Simulation summary

Task: estimate the PBEsol result for rock salt protactinium mononitride.
Answer: volume of the conventional unit cell 118.0 Å³ and number of formula units Z 4

Q: What does r2SCAN give for GdAu (Cmcm)?
A: The volume of the conventional unit cell is 195.8 Å³ and the number of atoms in the cell is 8.

Q: What does r2SCAN give for Ba5Ca3Cd2 (No. 1)?
A: The volume of the conventional unit cell is 467.9 Å³ and the number of formula units Z is 1.

Task: estimate the r2SCAN+rVV10 result for C7H14N4O5S (No. 1).
Answer: volume of the conventional unit cell 257.6 Å³, number of atoms in the cell 31 and volume per atom 8.310 Å³

Q: What does r2SCAN+rVV10 give for Cs2PbI6 (Fm-3m)?
A: The volume of the conventional unit cell (36 atoms) is 1596 Å³ and the volume per atom is 44.33 Å³.

Task: estimate the r2SCAN result for PrAgGe (No. 186).
Answer: volume of the conventional unit cell 139.3 Å³ and number of formula units Z 2

Task: estimate the LDA result for SrCoZnGa2 (P4/mmm).
Answer: volume of the conventional unit cell (5 atoms) 92.95 Å³

Task: estimate the MACE-MPA-0 (machine-learned potential) result for V2PdNi (Cmmm).
Answer: volume of the conventional unit cell 105.0 Å³ and number of formula units Z 2

Task: estimate the PBE result for Ta2GeTe (No. 44).
Answer: volume of the conventional unit cell (Z = 2) 158.2 Å³

Q: What does PBEsol give for Li9Zn2 (No. 12)?
A: The volume of the conventional unit cell (22 atoms) is 371.8 Å³.

Task: estimate the SCAN0 result for CsGaH4 (F-43m).
Answer: volume of the conventional unit cell (24 atoms) 480.7 Å³

Task: estimate the r2SCAN+rVV10 result for CaInSeBr3 (No. 156).
Answer: volume of the conventional unit cell (6 atoms) 191.8 Å³

Task: estimate the AM05 result for BaSrSn (No. 216).
Answer: volume of the conventional unit cell 542.7 Å³, number of formula units Z 4 and volume per atom 45.22 Å³

Q: What does PET-OMat-S (machine-learned potential) give for manganous sulfide (No. 166)?
A: The volume of the conventional unit cell (hexagonal axes, 6 atoms) is 92.27 Å³ and the volume per atom is 15.38 Å³.

Q: What does r2SCAN give for Ni6SiAs (No. 123)?
A: The volume of the conventional unit cell is 86.08 Å³, the number of atoms in the cell is 8 and the volume per atom is 10.76 Å³.

Task: estimate the PBE result for SiAs2O5 (P-421m).
Answer: volume of the conventional unit cell 359.5 Å³, number of atoms in the cell 16 and volume per atom 22.47 Å³

Q: What does PBE give for NiZnAl2 (No. 11)?
A: The volume of the conventional unit cell is 114.8 Å³ and the number of formula units Z is 2.

Q: What does r2SCAN give for Pb3(SeO3)2Cl2 (No. 15)?
A: The volume of the conventional unit cell (52 atoms) is 990.1 Å³.

Task: estimate the r2SCAN+U result for Rb2UBr6 (No. 14).
Answer: volume of the conventional unit cell (18 atoms) 699.7 Å³

Q: What does PBEsol give for In2Al2PSb3 (No. 156)?
A: The volume of the conventional unit cell is 235.4 Å³ and the number of formula units Z is 1.

Q: What does AM05 give for Ag3In5 (No. 47)?
A: The volume of the conventional unit cell is 171.7 Å³ and the number of formula units Z is 1.

Q: What does r2SCAN+U+rVV10 give for Cs3CoBr5 (No. 140)?
A: The volume of the conventional unit cell is 1358 Å³ and the number of formula units Z is 4.

Q: What does MACE-MPA-0 (machine-learned potential) give for baryte (barium sulphate)?
A: The volume of the conventional unit cell (24 atoms) is 365.4 Å³.

Q: What does PET-MAD-S 1.6 (machine-learned potential) give for ZnAl6SiN8 (No. 111)?
A: The volume of the conventional unit cell (16 atoms) is 166.7 Å³.

Q: What does PBEsol give for Cd3Mg2S4Se (Imm2)?
A: The volume of the conventional unit cell is 389.1 Å³, the number of atoms in the cell is 20 and the volume per atom is 19.45 Å³.

Q: What does PET-OMat-S (machine-learned potential) give for PbSnTe2 (No. 123)?
A: The volume of the conventional unit cell (Z = 1) is 137.1 Å³.

Q: What does PBEsol give for triclinic bismuth orthoniobate?
A: The volume of the conventional unit cell (Z = 4) is 323.5 Å³ and the volume per atom is 13.48 Å³.

Q: What does Stillinger-Weber (force field) give for HgZnS2 (No. 160)?
A: The volume of the conventional unit cell (hexagonal axes, 12 atoms) is 267.8 Å³.

Task: estimate the r2SCAN result for LaMnOSe2 (No. 12).
Answer: volume of the conventional unit cell (20 atoms) 391.0 Å³

Q: What does MACE-MPA-0 (machine-learned potential) give for MoCo2 (No. 227)?
A: The volume of the conventional unit cell (24 atoms) is 288.8 Å³ and the volume per atom is 12.03 Å³.

Q: What does r2SCAN give for iridium(IV) selenide (No. 62)?
A: The volume of the conventional unit cell is 238.4 Å³ and the number of formula units Z is 4.

Q: What does r2SCAN give for MgSc2S4 (Pbam)?
A: The volume of the conventional unit cell is 270.1 Å³ and the number of formula units Z is 2.